First-principles data

monoclinic AgPaCl6 in C2/m, monoclinic | r²SCAN+rVV10 | heat of formation: -1.80 eV per atom
YNbGa in P4/nmm | OFR2 (remark: doubtful: it includes the strain energy of another functional's geometry) | heat of formation: -0.45 eV per atom
tetragonal Sm3MgMn4Si4 in P4mm, tetragonal | r2SCAN | heat of formation: -0.54 eV per atom
Ca3RhCu in Pmmn | r2SCAN | heat of formation: -0.22 eV per atom